First-principles data

Bi2HfO4S (P21/c) / G0W0@r2SCAN / fast impact-ionisation onset E$_{onset}$ (electrons, G0W0): 8.5 eV / fast impact ionisation onset E$_{onset}$ for holes (G₀W₀): 5.6 eV / G0W0 quasiparticle lifetime of electrons 15 eV above the conduction band minimum: 0.84 fs / calculated E$_g$ (G0W0, as used in the ionization rates): 2.10 eV
monoclinic SrSn$_3$S$_4$ (No. 6) / G0W0@r2SCAN / fast impact-ionisation onset E$_{onset}$ (electrons, G0W0): 5.01 eV / calculated E$_g$ (G0W0, as used in the ionization rates): 1.29 eV / fast impact ionisation onset E$_{onset}$ for holes (G₀W₀): 4.6 eV / G0W0 quasiparticle lifetime of electrons 15 eV above the conduction band minimum: 0.45 fs